First-principles data

According to r²SCAN with the gap of HSE06, with independent particles, TbRbSe2 in R-3m, rhombohedral has a 365 nm k value of the film of 0.10 and an index of refraction of the film at 365 nm of 2.99. At the r²SCAN with the gap of HSE06, with independent particles level, Bi8Ir3Rh4NiHf7Lu in R3m, rhombohedral shows a 365 nm k value of the film of 2.32 and an index of refraction of the film at 365 nm of 4.00. At the r²SCAN with the gap of HSE06, with independent particles level, beta-Sr2SiO4 in P2_1/c, monoclinic shows a 365 nm k value of the film of 0.00 and an index of refraction of the film at 365 nm of 1.78. At the r²SCAN, with independent particles level, ScPtSn in P-62c shows a 365 nm k value of the film of 2.70 and an index of refraction of the film at 365 nm of 2.78.